Calculated properties

## rhombohedral U2PS (space group R-3m)
r2SCAN meta-GGA results
absorption cross section per particle volume (C_abs/V) for a small sphere immersed in water, 400 to 700 nm: 18 μm²/μm³
absorption cross section per particle volume (C_abs/V) for a small sphere immersed in water, 700 to 1350 nm: 11 μm²/μm³

## Pt6Ag5 (space group C2/m)
r2SCAN meta-GGA results
absorption cross section per particle volume (C_abs/V) for a small sphere immersed in water, 400 to 700 nm: 17 μm²/μm³
absorption cross section per particle volume (C_abs/V) for a small sphere immersed in water, 700 to 1350 nm: 3.4 μm²/μm³

## hexagonal ZrAg2 (space group P6/mmm)
r2SCAN meta-GGA results
absorption cross section per particle volume (C_abs/V) for a small sphere immersed in water, 400 to 700 nm: 16 μm²/μm³
absorption cross section per particle volume (C_abs/V) for a small sphere immersed in water, 700 to 1350 nm: 5.0 μm²/μm³

## NiAs-type TiAs (space group P63/mmc)
r2SCAN meta-GGA results
absorption cross section per particle volume (C_abs/V) for a small sphere immersed in water, 400 to 700 nm: 14 μm²/μm³
absorption cross section per particle volume (C_abs/V) for a small sphere immersed in water, 700 to 1350 nm: 6.7 μm²/μm³

## tetragonal Y4TiRh5 (space group P4/mmm)
r2SCAN meta-GGA results
absorption cross section per particle volume (C_abs/V) for a small sphere immersed in water, 400 to 700 nm: 18 μm²/μm³
absorption cross section per particle volume (C_abs/V) for a small sphere immersed in water, 700 to 1350 nm: 6.4 μm²/μm³

## monoclinic KAu3Si2 (space group C2/m)
r2SCAN meta-GGA results
absorption cross section per particle volume (C_abs/V) for a small sphere immersed in water, 400 to 700 nm: 14 μm²/μm³
absorption cross section per particle volume (C_abs/V) for a small sphere immersed in water, 700 to 1350 nm: 3.1 μm²/μm³

## Sc2SiS (space group Cmcm)
r2SCAN meta-GGA results
absorption cross section per particle volume (C_abs/V) for a small sphere immersed in water, 400 to 700 nm: 18 μm²/μm³
absorption cross section per particle volume (C_abs/V) for a small sphere immersed in water, 700 to 1350 nm: 9.3 μm²/μm³

## rhombohedral BaRhIr2Ga4 (space group R-3m)
r2SCAN meta-GGA results
absorption cross section per particle volume (C_abs/V) for a small sphere immersed in water, 400 to 700 nm: 18 μm²/μm³
absorption cross section per particle volume (C_abs/V) for a small sphere immersed in water, 700 to 1350 nm: 6.0 μm²/μm³

## rhombohedral MgRuIr2Ga4 (space group R-3m)
r2SCAN meta-GGA results
absorption cross section per particle volume (C_abs/V) for a small sphere immersed in water, 400 to 700 nm: 17 μm²/μm³
absorption cross section per particle volume (C_abs/V) for a small sphere immersed in water, 700 to 1350 nm: 5.0 μm²/μm³

## hexagonal Pt2Zn3Sn2 (space group P63/mmc)
r2SCAN meta-GGA results
absorption cross section per particle volume (C_abs/V) for a small sphere immersed in water, 400 to 700 nm: 17 μm²/μm³
absorption cross section per particle volume (C_abs/V) for a small sphere immersed in water, 700 to 1350 nm: 5.9 μm²/μm³

## Y2MgS3 (space group I4/mmm)
r2SCAN meta-GGA results
absorption cross section per particle volume (C_abs/V) for a small sphere immersed in water, 400 to 700 nm: 34 μm²/μm³
absorption cross section per particle volume (C_abs/V) for a small sphere immersed in water, 700 to 1350 nm: 7.9 μm²/μm³

## tetragonal HfTiPd2Cu2In2 (space group P-4m2)
r2SCAN meta-GGA results
absorption cross section per particle volume (C_abs/V) for a small sphere immersed in water, 400 to 700 nm: 15 μm²/μm³
absorption cross section per particle volume (C_abs/V) for a small sphere immersed in water, 700 to 1350 nm: 5.7 μm²/μm³